DFT results

Ca2(HF)2(AsF6)(HF2)2F [P4322] / r2SCAN + SOC / valence spin splitting: 0.00 meV / conduction spin splitting: 0.00 meV
InSn2I5 [I4/mcm] / r2SCAN + SOC / valence spin splitting: 0.00 meV / valence spin splitting coefficient α: 0.00 eV Å / conduction spin splitting: 0.00 meV / conduction spin splitting coefficient α: 0.00 eV Å
RbBS3 [P21/c] / r2SCAN + SOC / valence spin splitting: 0.00 meV / valence spin splitting coefficient α: 0.00 eV Å / conduction spin splitting: 0.00 meV / conduction spin splitting coefficient α: 0.00 eV Å
TlAcW2O8 [C2/c] / r2SCAN + SOC / valence spin splitting: 0.00 meV / valence spin splitting coefficient α: 0.00 eV Å / conduction spin splitting: 0.00 meV / conduction spin splitting coefficient α: 0.00 eV Å
SrAg2O2 [I41/amd] / r2SCAN + SOC / valence spin splitting: 0.00 meV / valence spin splitting coefficient α: 0.00 eV Å / conduction spin splitting: 0.00 meV / conduction spin splitting coefficient α: 0.00 eV Å
Sn2TeBr2 [R-3m] / r2SCAN + SOC / valence spin splitting: 0.00 meV / valence spin splitting coefficient α: 0.00 eV Å / conduction spin splitting: 0.00 meV / conduction spin splitting coefficient α: 0.00 eV Å
pyrite FeS2 / r2SCAN + SOC / valence spin splitting: 0.00 meV / valence spin splitting coefficient α: 0.00 eV Å / conduction spin splitting: 0.00 meV / conduction spin splitting coefficient α: 0.00 eV Å
Rb2SrAs2O6 [C2/m] / r2SCAN + SOC / valence spin splitting: 0.00 meV / valence spin splitting coefficient α: 0.00 eV Å / conduction spin splitting: 0.00 meV / conduction spin splitting coefficient α: 0.00 eV Å
YCuTeS [R-3m] / r2SCAN + SOC / valence spin splitting: 0.00 meV / valence spin splitting coefficient α: 0.00 eV Å / conduction spin splitting: 0.00 meV / conduction spin splitting coefficient α: 0.00 eV Å
RbHgI [P4/nmm] / r2SCAN + SOC / valence spin splitting: 0.00 meV / valence spin splitting coefficient α: 0.00 eV Å / conduction spin splitting: 0.00 meV / conduction spin splitting coefficient α: 0.00 eV Å
zircon-type LuVO4 [I41/amd] / r2SCAN + SOC / valence spin splitting: 0.00 meV / valence spin splitting coefficient α: 0.00 eV Å / conduction spin splitting: 0.00 meV / conduction spin splitting coefficient α: 0.00 eV Å
ScIn(AsO4)2 [I-4m2] / r2SCAN + SOC / valence spin splitting: 0.00 meV / conduction spin splitting: 0.00 meV
Rb2SeOF4 [Cmcm] / r2SCAN + SOC / valence spin splitting: 0.00 meV / valence spin splitting coefficient α: 0.00 eV Å / conduction spin splitting: 0.00 meV / conduction spin splitting coefficient α: 0.00 eV Å
AuGaS2 [Pc] / r2SCAN + SOC / valence spin splitting: 15 meV / valence spin splitting coefficient α: 0.31 eV Å / conduction spin splitting: 18 meV / conduction spin splitting coefficient α: 0.17 eV Å
LiCl·H2O [Cmcm] / r2SCAN + SOC / valence spin splitting: 0.00 meV / valence spin splitting coefficient α: 0.00 eV Å / conduction spin splitting: 0.00 meV / conduction spin splitting coefficient α: 0.00 eV Å
AgCdO2 [C2/m] / r2SCAN + SOC / valence spin splitting: 0.00 meV / valence spin splitting coefficient α: 0.00 eV Å / conduction spin splitting: 0.00 meV / conduction spin splitting coefficient α: 0.00 eV Å